Simulation summary

triclinic Cu₃AuS₂ (space group P1) | r²SCAN | avg. Bader vol. (Cu): 13.8 Å³ | avg. Bader vol. (Au): 24.3 Å³ | avg. Bader vol. (S): 19.8 Å³
tetragonal Rh₂ZnSn₂ (space group P4/mbm) | r²SCAN | avg. Bader vol. (Rh): 18.2 Å³ | avg. Bader vol. (Zn): 14.6 Å³ | avg. Bader vol. (Sn): 18.0 Å³